Simulation summary

Crystal  Space group  Case  Method  K_0 [GPa]  experimental value
NiIrMnTi  P42/mmc  in the TiMnIrRu lattice  PET-OMat-S (machine-learned potential)  115  -
AgZnPSO3  P1  -  SevenNet-l3i5 (machine-learned potential)  46  -
Sn3Ca2O8  C2/m  -  r2SCAN meta-GGA  122  -
Mo3AlB4  Pmmm  -  r2SCAN meta-GGA  273  -
In2SrBa6  C2/m  -  r2SCAN meta-GGA  12  -
Sn3Rh4As  Pm  -  r2SCAN meta-GGA  140  -
CuP10  P-1  -  r²SCAN+rVV10  29  -
CuPt2Zr  I4/mmm  -  SevenNet-0 (machine-learned potential)  202  -
Th2FeS5  C2/c  -  r2SCAN meta-GGA  89  -
3R-niobium(IV) selenide  R3m  -  r²SCAN+rVV10  45  NbSe2 (P63/mmc): bulk modulus = 41 GPa
SiAsTe3  R-3  -  r²SCAN+rVV10  28  -
Al8AgY23O48  Pm  -  r2SCAN meta-GGA  145  -
InAu5Sb  P4/mmm  -  r2SCAN meta-GGA  107  -
BiBa3Na3As2  P-62m  -  r²SCAN+rVV10  32  -
Rh2PtNi5  I4/mmm  -  MACE-MPA-0 (machine-learned potential)  220  -
Pd3Ta  P63/mmc  -  PET-OMat-S (machine-learned potential)  210  -